Calculated properties

With r2SCAN+U, we obtain for manganocolumbite (manganese niobate) a hydrostatic pressure coefficient of the energy gap of -42.8 meV/GPa, a calculated volumetric deformation potential of the energy gap of 6.24 eV, a calculated a_V (lowest direct gap) of 6.00 eV, a slope of ln(magnetic moment) vs. ln(volume) of 0.08 and a bulk modulus of 146 GPa. With r2SCAN, we obtain for Ba7Ti2Ta4O21 (space group R-3m) a hydrostatic pressure coefficient of the energy gap of -26.5 meV/GPa, a calculated volumetric deformation potential of the energy gap of 3.40 eV and a bulk modulus of 128 GPa. With r2SCAN+rVV10, we obtain for triclinic SnBSe3 (space group P1, #1) a hydrostatic pressure coefficient of the energy gap of -195 meV/GPa, a calculated volumetric deformation potential of the energy gap of 4.21 eV, a calculated a_V (lowest direct gap) of 4.19 eV and a bulk modulus of 21.6 GPa. With r2SCAN, we obtain for orthorhombic PtSiS (space group Pca21, #29) a hydrostatic pressure coefficient of the energy gap of 26.4 meV/GPa, a calculated volumetric deformation potential of the energy gap of -4.11 eV, a calculated a_V (lowest direct gap) of -4.74 eV and a bulk modulus of 156 GPa.